* orthorhombic NiSi(111)/orthorhombic SrZnO₂(100) junction: r2SCAN+rVV10 (remark: this method failed a lab check: work of separation) work of separation 1.66 J/m²
* SnBiP (C2/m): r2SCAN+rVV10 plasma frequency 6.07 eV, rms Fermi velocity 9.50 ×10⁵ m/s, resistivity times mean free path 14.2 ×10⁻¹⁶ Ω m², lowest plasma frequency 4.48 eV, highest plasma frequency 7.43 eV, resistivity times mean free path along best axis 10.0 ×10⁻¹⁶ Ω m²
* Ba₈RhAu₂ (C2/m): r2SCAN+rVV10 field gradient Vzz (Rh) 3.14 ×10²¹ V/m², field gradient's asymmetry (Rh) 0.08
* ScZrRuRh (F4̄3m): r²SCAN electron-phonon coupling constant λ 0.160, electrons' mean free path at 300 K 23.02 nm
* melt-quenched amorphous (SnO₂)₀.₈₆₄(In₂O₃)₀.₁₃₆: r2SCAN+rVV10 (remark: a learned potential made the glass) density 6.74 g/cm³
* Zr₂BeP₂ (P6₃/mmc): r²SCAN calculated band gap 0.00 eV
* tetragonal InGaAs₂(001) [zincblende (100)]/cubic NaBr(100) junction: r2SCAN+rVV10 work of separation 0.47 J/m², shortest distance across 3.03 Å, interface dipole 0.71 eV
* SrSnSi (C2/m): r²SCAN field gradient Vzz (Si) -2.78 ×10²¹ V/m², field gradient's asymmetry (Si) 0.08
* KHgAs (P63/mmc): r2SCAN + SOC (remark: The undoped crystal's own electrons and holes change the coefficient by 10 μV/K or more up to 10²⁰ per cm³ at 300 K, up to 10²⁰ at 600 K and up to 10²⁰ at 900 K, and the second set's often at heavier doping and lower temperature too. Those values, of which some even have their sign reversed, hang on the gap, and on giving electrons and holes the same relaxation time. r2SCAN usually makes a gap too narrow) undoped Seebeck coefficient (300 K) -76 μV/K, undoped Seebeck coefficient (600 K) -79 μV/K, undoped Seebeck coefficient (900 K) -75 μV/K
* KPrSiS₄ (P2₁), (0 0 1) face, top layer K, then S: r2SCAN+rVV10 (remark: 4f levels left out) tensile surface stress averaged over directions 0.1 N/m
* ordered Ga₀.₈₇₅Al₀.₁₂₅As (F4̄3m), vacant aluminum site (Va_Al): HSE06 zero phonon line (hole capture at charge -3) 0.95 eV
* AgSn₂Sb (R3̄m): r2SCAN+rVV10 volume 25.7 Å³ per atom
* Zr₄Co₂In₄Sn (P2/m), (0 0 1) face, top layer half a layer of Sn, then ZrIn: r²SCAN work function 4.27 eV
* potassium lanthanum sulfide (R3̄m), terbium dopant on a lanthanum site (Tb_La): r2SCAN+rVV10 with HSE06 band edges emission width at 300 K (electron capture at charge +1) 0.46 eV
* ZnTeO₄ (P2/c): r2SCAN shifted to the HSE06 gap onset of direct absorption at 1 per μm 3.27 eV, calculated onset above band gap 0.56 eV, onset of direct absorption at 10 per μm 4.22 eV, direct absorption at 589 nm 0.00 per μm, efficiency of an ideal solar cell 0.5 μm thick by direct absorption 2.1 %
* spinel Y₂ZnSe₄, hydrogen interstitial (Hᵢ), growth conditions most conducive to defect formation: r2SCAN+rVV10 with HSE06 band edges formation energy with Fermi level at valence band top (charge +1) 0.51 eV, formation energy with Fermi level at valence band top (charge -1) 2.38 eV
* ordered Sn₀.₂₅Ge₀.₇₅O₂ (Immm), aluminum dopant on a germanium site (Al_Ge), 4f site at (0.25, 0.5, 0), at the chemical potential limit giving the lowest defect formation energy: r2SCAN with HSE06 band edges (remark: further charges may be stable) formation energy with Fermi level at valence band top (charge +1) 1.89 eV, formation energy with Fermi level at valence band top (charge 0) 1.44 eV, formation energy with Fermi level at valence band top (charge -1) 2.31 eV
* ordered In₀.₁₂₅Ga₀.₂₅Al₀.₆₂₅As (Cm), zinc dopant on an aluminum site (Zn_Al) (site 1 of 5), sublattice concentration 1/10: LDA (remark: doubtful: it includes the strain energy of another functional's geometry) substitution energy 1.19 eV
* TlCuPO₄ (C2/c): r2SCAN+U energy above hull 0.0 meV/atom, density 5.75 g/cm³, formation energy with spin-orbit coupling -1.762 eV/atom
* tetragonal ZnSnAs₂(110)/cubic Ge(110) junction: r2SCAN+rVV10 work of separation 2.02 J/m², shortest distance across 2.40 Å, interface dipole -0.130 eV
* BaCu2Si2 (I4/mmm): r²SCAN colour CIELAB (L*) 69, colour CIELAB (a*) 3, colour CIELAB (b*) 1, colour CIELAB (C*) 3
* Ga4AlN4P (R3m): r²SCAN lowest optical phonon at the zone centre (negative if imaginary) 71.52 cm⁻¹
* Ta2FeCo3 (R-3m): r²SCAN permittivity at 633 nm (ε1) -0.86, permittivity at 633 nm (ε2) 29
* MoTeS on MoSSe: r2SCAN+rVV10 with HSE06 band edges (remark: this method failed a lab check: barrier for holes) hole barrier from the lower sheet into the upper 0.590 eV
* ordered Sn₀.₅Ge₀.₅F₃ (C2/c): r²SCAN shear modulus 18.3 GPa, Young's modulus 43.1 GPa, Poisson ratio 0.18, density 4.61 g/cm³, hydrostatic bulk modulus 21.8 GPa, universal anisotropy index 2.3
* CaPdIn (Pnma), (0 0 1) face, top layer In, then Pd: r²SCAN outer atoms move out from slab middle (In) -0.08 Å
* YBi3Ti3O12 (Pc): r2SCAN shifted to the HSE06 gap refractive index at 589 nm (perpendicular to the ab plane) 2.34, refractive index at 589 nm (along a) 2.37, refractive index at 589 nm (along b) 2.39
* TiO(SO₄)·H₂O (P2₁2₁2₁): r²SCAN gap slope with pressure 25.7 meV/GPa, calculated gap slope with log volume -0.84 eV, calculated least direct gap slope with log volume -1.01 eV, hydrostatic bulk modulus 32.7 GPa
* nickel niobate (C2/m): r2SCAN+U shear modulus 89.1 GPa, Young's modulus 231 GPa, Poisson ratio 0.29, density 5.55 g/cm³, hydrostatic bulk modulus 180 GPa, universal anisotropy index 1.5
* OsC₂O₂I₂ (Pbca): a learned potential, on a structure that the potential relaxed and DFT didn't volume by a learned potential, on a structure that it relaxed and DFT didn't 23.52 Å³ per atom, formation energy by a learned potential, on a structure that it relaxed and DFT didn't -0.605 eV per atom, energy above rivals by a learned potential, on a structure that it relaxed and DFT didn't 28 meV per atom
* SrAuGe₃ (I4mm): optB88-vdW (remark: without LO-TO splitting) highest zone-center phonon frequency 195 cm⁻¹
* In₂Ti₂O₇ (C2/m), chlorine dopant on an oxygen site (Cl_O), Wyckoff 8j, x = 0.23, y = 0.17, z = 0.21: r2SCAN with HSE06 band edges (remark: further charges may be stable) zero phonon line (hole capture at charge 0) 3.79 eV, relaxation energy (hole capture at charge 0) 0.80 eV, mean phonon energy (hole capture at charge 0) 90 meV, lower bound on the Huang Rhys factor (hole capture at charge 0) 8.9, classical barrier to nonradiative capture (hole capture at charge 0) 2.81 eV, emission peak if radiative (hole capture at charge 0) 2.99 eV